Computed values

Compound & Symmetry & Theory & Remark & Result \\
\hline
Mg$_{2}$CdTe$_{3}$ & No. 36 & WC & - & unit cell volume 819.0 Å³; number of formula units Z 4 \\
TlAgMgSe$_{2}$ & No. 67 & r2SCAN+rVV10 & - & unit cell volume (20 atoms) 525.4 Å³; volume per atom 26.27 Å³ \\
Mg$_{3}$Ru$_{2}$PdSn$_{3}$ & No. 189 & DFT (r2SCAN) & - & unit-cell volume (Z = 1) 159.3 Å³ \\
HgCl2 & R-3m & optB88-vdW & - & volume of the unit cell (hexagonal axes) 237.4 Å³; number of formula units Z 3; volume per atom 26.38 Å³ \\
AlTaO$_{4}$ & No. 15 & hybrid DFT (HSE06) & doubtful & unit cell volume 228.2 Å³; number of formula units Z 4 \\
Ag$_{3}$SnBr$_{2}$F$_{6}$ & No. 12 & DFT (r2SCAN) & - & unit cell volume 430.1 Å³; number of atoms in the cell 24 \\
MgZn4Se5 & P3m1 & DFT (r2SCAN) & - & cell volume V 468.8 Å³; number of formula units Z 2 \\
Y$_{2}$Sc$_{2}$InGaN$_{6}$ & No. 5 & DFT (PBEsol) & - & conventional cell volume 295.4 Å³; number of formula units Z 2 \\
MnFeCoNi & No. 119 & DFT (PBEsol) & - & volume of the conventional unit cell (Z = 2) 82.80 Å³; volume per atom 10.35 Å³ \\
WMoSSe$_{3}$ & No. 156 & DFT (LDA) & - & unit cell volume 112.9 Å³; number of formula units Z 1 \\
Rb$_{3}$LuGe$_{3}$O$_{9}$ & No. 62 & DFT (r2SCAN) & - & cell volume V 1152 Å³; number of atoms in the cell 64 \\
KI & No. 221 & PET-OMAD-S (machine-learned potential) & - & volume of the unit cell (Z = 1) 75.50 Å³ \\
Ca$_{4}$N$_{2}$S & No. 62 & r2SCAN+rVV10 & - & unit cell volume 513.5 Å³; number of atoms in the cell 28 \\
ZrAs$_{2}$ & No. 62 & DFT (r2SCAN) & - & cell volume (Z = 4) 230.5 Å³ \\
MgNb2S4 & Pnnm & PET-MAD-S 1.6+D3(BJ) (machine-learned potential) & - & cell volume V 249.0 Å³; number of atoms in the cell 14 \\
U2Ni3Al & P63/mmc & DFT (PBEsol) & - & cell volume V (12 atoms) 174.7 Å³ \\
LiPdIrF6 & P-31c & DFT (r2SCAN) & - & unit cell volume (18 atoms) 216.5 Å³ \\
Sc10In3Te3 & P-62m & r2SCAN+rVV10 & - & unit cell volume 366.2 Å³; number of atoms in the cell 16 \\
LaSi$_{2}$Al$_{2}$ & No. 139 & DFT (PBEsol) & - & unit cell volume 188.0 Å³; number of atoms in the cell 10 \\
Ti$_{3}$Al$_{3}$Si$_{2}$C$_{4}$ & No. 164 & DFT (r2SCAN) & - & cell volume 143.0 Å³; number of formula units Z 1; volume per atom 11.92 Å³ \\
In$_{3}$Ga$_{3}$TeSe$_{5}$ & No. 6 & SevenNet-l3i5 (machine-learned potential) & - & cell volume (12 atoms) 302.7 Å³ \\
stishovite (SiO2) & P42/mnm & r2SCAN-L & - & volume of the conventional unit cell (6 atoms) 46.99 Å³; volume per atom 7.832 Å³ \\
ordered Mg$_{0.5}$Zn$_{0.5}$Al$_{2}$O$_{4}$ & No. 216 & SevenNet-0 (machine-learned potential) & - & volume of the conventional unit cell (56 atoms) 545.8 Å³ \\
CuSbAs$_{2}$ & No. 122 & r2SCAN+rVV10 & - & volume of the unit cell 381.8 Å³; number of atoms in the cell 16; volume per atom 23.86 Å³ \\